When double perovskite InNaRb2F6 is calculated with DFT-r2SCAN, the energy above the ground-state hull is 0.0 meV atom⁻¹, the cohesive energy E_c is 4.04 eV atom⁻¹ and the D_calc is 4.33 g cm⁻³. When Fr2RbIrF6 in Fm-3m is calculated with DFT-r2SCAN, the energy above the ground-state hull is 0.0 meV atom⁻¹, the D_calc is 6.78 g cm⁻³ and the formation energy with SOC is -2.511 eV atom⁻¹. We ran DFT-r2SCAN on Bi4Ba8O17 in Cm and found that its energy above the ground-state hull is 10 meV atom⁻¹, its cohesive energy E_c is 4.72 eV atom⁻¹, its D_calc is 7.01 g cm⁻³ and its formation energy with SOC is -2.119 eV atom⁻¹. We ran DFT-r2SCAN on Pa2FrF11 in Ibam and found that its energy above the ground-state hull is 5 meV atom⁻¹, its D_calc is 4.36 g cm⁻³ and its formation energy with SOC is -3.935 eV atom⁻¹. We ran r²SCAN+rVV10 on PuUNa2Se4 in P2/m and found that its energy above the ground-state hull is 0.0 meV atom⁻¹, its cohesive energy E_c is 4.51 eV atom⁻¹, its D_calc is 6.63 g cm⁻³ and its formation energy with SOC is -1.642 eV atom⁻¹. When PuTlO3 in Fd-3m is calculated with r²SCAN+U, the energy above the ground-state hull is 162 meV atom⁻¹ and the D_calc is 9.19 g cm⁻³. When Ca3PuN4 in P2/c is calculated with DFT-r2SCAN, the energy above the ground-state hull is 6 meV atom⁻¹, the cohesive energy E_c is 4.84 eV atom⁻¹, the D_calc is 5.98 g cm⁻³ and the formation energy with SOC is -1.315 eV atom⁻¹. When Zr2Ba3Se7 in I4/mmm is calculated with r²SCAN+rVV10, the energy above the ground-state hull is 55 meV atom⁻¹, the cohesive energy E_c is 5.11 eV atom⁻¹ and the D_calc is 5.27 g cm⁻³.